| crystal | method | remark | result |
|---|---|---|---|
| cadmium tin arsenide (110) (I-42d) on top of InGaSb2 (112) (P-4m2) [zincblende (110)], coincidence cell 2 | r²SCAN+rVV10 | - | work of separation 1.25 J/m²; shortest distance across 2.46 Å; interface dipole 0.18 eV |
| silver tetrafluoroaurate (100) (I4/mcm) on top of strontium titanate (100) (Pm-3m) | r²SCAN+rVV10 | - | work of separation 0.961 J/m²; shortest distance across 2.31 Å |
| tantalum nitride (10-10) (P-6m2) on top of germanium telluride (100) (Fm-3m) | r²SCAN+rVV10 | this method failed a lab check: work of separation | work of separation 0.95 J/m² |
| strontium hafnate (010) (Pnma) on top of copper cadmium tin sulfide (001) (I-42m) | r²SCAN+rVV10 | - | work of separation 0.959 J/m²; shortest distance across 1.98 Å; interface dipole 0.00995 eV |
| YMg (110) (Pm-3m) on top of AlInN2 (100) (Pmc21) [wurtzite (11-20)] | r²SCAN+rVV10 | this method failed a lab check: work of separation | work of separation 2.64 J/m² |
| Pm-3m LaPd3(111) on Fm-3m Ag(111), fit 2 | r²SCAN+rVV10 | - | work of separation 2.27 J/m²; shortest distance across 2.67 Å; contact potential -0.791 eV |
| β-gallia-structured gallium oxide (100)/tungsten (110) interface | r²SCAN+rVV10 | this method failed a lab check: a work of adhesion's change between two substrates | work of separation 1.90 J/m²; work of adhesion (at most twice the metal's surface energy) 1.90 J/m²; contact angle 121 degrees |
| platinum (111) (Fm-3m) on top of sodium selenide (110) (Fm-3m), coincidence cell 3 | r²SCAN+rVV10 | this method failed a lab check: work of separation | work of separation 1.19 J/m² |
| iridium oxide (110) (P42/mnm) on top of In6WO12 (12-3-1) (R-3) | r²SCAN+rVV10 | this method failed a lab check: work of separation | work of separation 2.00 J/m² |
| Pt3Te4 (0001) (R-3m) on top of copper (111) (Fm-3m) | r²SCAN+rVV10 | - | work of separation 1.48 J/m²; shortest distance across 2.50 Å; contact potential -0.231 eV |
| Pm-3m TbMg(110) on R-3c Ga2O3(01-12) | r²SCAN+rVV10 | this method failed a lab check: work of separation | work of separation 2.68 J/m² |
| palladium diarsenide (111) (Pa-3) on top of hafnium (0001) (P63/mmc) | r²SCAN+rVV10 | - | work of separation 3.77 J/m²; shortest distance across 2.54 Å; contact potential 0.25 eV |
| yttrium pyrogermanate (100) (P43212) on top of beryllium sulfide (111)A (F-43m), coincidence cell 3 | r²SCAN+rVV10 | - | work of separation 1.79 J/m²; shortest distance across 1.50 Å; interface dipole -0.355 eV |
| β-gallia-structured gallium oxide (100)/platinum (001) interface | r²SCAN+rVV10 | this method failed a lab check: a work of adhesion's change between two substrates | work of separation 0.96 J/m²; work of adhesion (at most twice the metal's surface energy) 0.96 J/m²; contact angle 128 degrees |
| Pt(111) on Ta3N5(110) (pseudobrookite structure) | r²SCAN+rVV10 | this method failed its lab check | work of separation 2.06 J/m²; work of adhesion (at most twice the metal's surface energy) 2.06 J/m²; contact angle 91 degrees |
| zinc oxide (0001)A (P63mc) on top of Ho2O2Se (0001) (P-3m1) | r²SCAN+rVV10 | - | work of separation 2.06 J/m²; shortest distance across 2.00 Å; interface dipole 1.07 eV |
| Pm-3m HoTl(111) on Fm-3m Au(111) | r²SCAN+rVV10 | - | work of separation 3.07 J/m²; shortest distance across 2.73 Å; contact potential -2.29 eV |
| zinc telluride (110) (F-43m) on top of Na3OCl (110) (Pm-3m) | r²SCAN+rVV10 | - | work of separation 1.04 J/m²; shortest distance across 1.92 Å; interface dipole 3.65 eV |
| molybdenum disilicide (001) (I4/mmm) on top of niobium monoboride (010) (Cmcm) | r²SCAN+rVV10 | - | work of separation 4.57 J/m²; shortest distance across 2.33 Å; contact potential 0.51 eV |
| Fm-3m Au(111) on P6/mmm NbAu2(11-20), fit 3 | r²SCAN+rVV10 | - | work of separation 3.08 J/m²; shortest distance across 2.69 Å; contact potential 0.0979 eV |
| LaMg3 (110) (Fm-3m) on top of tantalum nitride (100) (Fm-3m) | r²SCAN+rVV10 | - | work of separation 2.14 J/m²; shortest distance across 2.16 Å; contact potential 0.688 eV |
| Ca2PI (0001) (R-3m) on top of tungsten disulfide (0001) (P63/mmc) | r²SCAN+rVV10 | - | work of separation 0.16 J/m²; shortest distance across 3.70 Å; interface dipole -0.12 eV |
| Pt2B (10-10) (P63/mmc) on top of lead titanate (100) (Pm-3m) | r²SCAN+rVV10 | this method failed a lab check: work of separation | work of separation 1.60 J/m² |
| copper indium sulfide (110) (I-42d) on top of cadmium telluride (110) (F-43m) | r²SCAN+rVV10 | - | work of separation 0.393 J/m²; shortest distance across 2.61 Å; interface dipole 0.501 eV |